tetragonal MnScAsO [P4/nmm] ((001) in-plane biaxial strain of +1%) was studied in r²SCAN+rVV10, where its atomic volume equals 15.1 Å³/atom.